r2SCAN+rVV10 with HSE06 band edges run on tetragonal AgBaFTe [P4/nmm, tetragonal], Dy replacing Ag finished: emission FWHM at 300 K for hole capture in charge state +1 = 0.40 eV
HSE06+BSE run on alpha-AlNaO2 [R-3m] finished: lowest direct exciton binding energy = 0.704 eV, spectral position of the lowest-energy bright exciton = 6.224 eV, refractive index at 589 nm including excitonic effects = 1.733 [observed: AlNaO2 (Pna21): refractive index 1.566 (at 589 nm)]
PBEsol run on AuV [P4/nmm], external pressure of 16 GPa finished: softest optical mode frequency at q = 0 (negative if unstable) = 114.6 cm⁻¹
r²SCAN run on Pt4IrFe3 [Pmma] finished: magnetization = 1.14 T, spin polarization of the density of states at the Fermi level = -12 %
r²SCAN run on Sr6CaHfB6O18 [R-3], absolute temperature 300 K finished: upper cut-off frequency enclosing 50% of the integrated spectral thermal conductivity κ(ω) for 100 nm grains = 50 cm⁻¹, upper cut-off frequency enclosing 90% of the integrated spectral thermal conductivity κ(ω) for 100 nm grains = 226 cm⁻¹
PET-OMat-S+D3(BJ) (machine-learned potential) run on Al3W3Nb2TaTi3 [Imm2], +2% biaxial strain in (001), no Poisson relaxation finished: elastic strain energy = 14.69 meV/atom, average in-plane stress (tensile positive) = 7.032 GPa
r2SCAN + SOC run on CaSn3Br8 [R-3m] finished: valence-band spin splitting Δv = 0.00 meV, k-linear spin-splitting coefficient of the valence band = 0.00 eV Å, conduction band spin-splitting energy = 0.00 meV, linear spin-splitting coefficient of the conduction band = 0.00 eV Å
r2SCAN with HSE06 band edges run on α-Al2O3, S on the O site (S_{O}), at the defect's most favorable μ limit (remark: further charges may be stable) finished: formation energy (charge +4, Fermi level at VBM) = -2.40 eV, formation energy (charge +3, Fermi level at VBM) = -0.97 eV, formation energy (charge +2, Fermi level at VBM) = -0.07 eV, formation energy (charge +1, Fermi level at VBM) = 1.59 eV, formation energy (charge 0, Fermi level at VBM) = 3.58 eV
r2SCAN+U+rVV10 run on In2MnZnBr6 [P1] finished: electric field gradient Vzz at Zn = -2.99 ×10²¹ V/m², (Vxx − Vyy)/Vzz at the Zn site = 0.97, magnitude of the Zn quadrupole coupling constant = 8.83 MHz, highest nuclear quadrupole resonance frequency of zinc = 2.35 MHz, electric field gradient Vzz at Mn = 2.78 ×10²¹ V/m², (Vxx − Vyy)/Vzz at the Mn site = 0.96
r2SCAN+rVV10 run on Na2CsCl3 [Immm] finished: electric field gradient Vzz at Cs = 2.67 ×10²¹ V/m², (Vxx − Vyy)/Vzz at the Cs site = 0.16, magnitude of the Cs quadrupole coupling constant = 0.222 MHz, highest nuclear quadrupole resonance frequency of cesium = 0.047 MHz, electric field gradient Vzz at Na = 0.37 ×10²¹ V/m², (Vxx − Vyy)/Vzz at the Na site = 0.32
r²SCAN run on CaBiS2Cl [C2/m] finished: volume = 26.7 Å3/atom
r2SCAN+U run on CoCd2F6 [P4_2/mnm] finished: Curie–Weiss temperature = -1.3 K
r²SCAN run on L12 Cu3Pt(111) surface, 6.4 Å slab (remark: doubtful) finished: density of electronic states g(E) within roughly 0.2 eV on either side of the Fermi level = 0.329 states/eV per atom
r2SCAN+rVV10 run on Al (111)/Mg-terminated KMgF3 (001) interface (remark: this method failed a lab check: a work of adhesion's change between two substrates) finished: reversible work per unit area to separate the interface into two free surfaces = 0.36 J m⁻², work of adhesion (capped at twice the metal surface energy) = 0.36 J m⁻², Young contact angle θY = 130 degrees
LDA run on SiGe [I212121] finished: ΔEf = 0.01 eV per atom
B3LYP+SOC run on Mg3BeSe4 [I-42m] finished: theoretical minimum direct energy gap = 4.059 eV
r²SCAN run on Sn4CuV [P4/mcc] finished: volume = 20.5 Å3/atom
HSE06 run on Cu3CrO6 [R-3] finished: theoretical minimum direct band gap = 0.79 eV
r²SCAN run on Ba6In2O10 [I4/m] finished: electron DOS mass = 0.55 m0, valence-band DOS effective mass = 14.83 m0, minimum energy separation to the next conduction band for states near the CBM = 1.15 eV, minimum directional electron effective mass = 0.50 m0, m*e along the heaviest axis = 0.74 m0, splitting between the spin-up and spin-down conduction band minima = 0.00 eV
r²SCAN run on In3Hg8Li2 [Cmmm] finished: bandgap calculated with spin–orbit coupling (SOC) = 0.00 eV
r2SCAN+rVV10 run on Bi4Cu2YLa [P4mm] finished: imaginary part of the interband dielectric function at 3 eV = 17, imaginary part of the interband dielectric function at 5 eV = 8.0
HSE06 + SOC run on Y4Na5Si4O16F [I-4], electron carriers finished: 900 K Seebeck coefficient when doped to 1e+18 carriers per cubic centimeter = -551 μV K⁻¹, 900 K Seebeck coefficient when doped to 1e+19 carriers per cubic centimeter = -354 μV K⁻¹, 900 K Seebeck coefficient when doped to 1e+20 carriers per cubic centimeter = -170 μV K⁻¹
HSE06 + SOC run on monoclinic Li2ZrO3 [C2/c], holes finished: (S²σ/τ)_max at T = 300 K = 20 ×10¹⁰ W/(m K² s), (S²σ/τ)_max at T = 600 K = 45 ×10¹⁰ W/(m K² s), (S²σ/τ)_max at T = 900 K = 53 ×10¹⁰ W/(m K² s)
r2SCAN+rVV10 run on Bi3P [R3m] finished: total DOS at the Fermi energy calculated with SOC = 0.11 per eV per atom